* ZnBe₃Te₄ in Pmn2₁: HSE06+D3 computed lowest direct bandgap 2.68 eV, computed Eg (with SOC) 2.16 eV, theoretical density 5.52 g/cc, energy relative to the most stable decomposition products 16 meV atom⁻¹
* GaSbSe in Pnma, carriers: holes: full matrix elements in PBEsol, on HSE06's bands (remark: not converged) μh from full matrix elements 280 cm² V⁻¹ s⁻¹
* Mn3FeRh4 in Pmmm: DFT (r2SCAN) magnetic moment per atom 0.00 μB/atom
* Ti₃Cu₂Au₂ in I4/mmm: DFT (r2SCAN) magnetic moment per atom 0.00 μB/atom
* Ta2VTe4 in C2/m: DFT (r2SCAN) atomic volume 24.2 Å^3/atom
* RbNaIn₂Br₄ in P2/m: r²SCAN+SOC valence-band spin-splitting energy 0.00 meV, valence-band spin-splitting coefficient α 0.00 eV Å, conduction-band spin splitting Δc 0.00 meV, conduction-band spin-splitting constant α 0.00 eV Å
* C14H18Cl2N2Pd in P-1: r²SCAN+rVV10 hole effective mass at 3° from the b axis 15 m_0
* Rb₂PuCl₆ in Cmc2₁: r²SCAN+U magnetization 0.17 T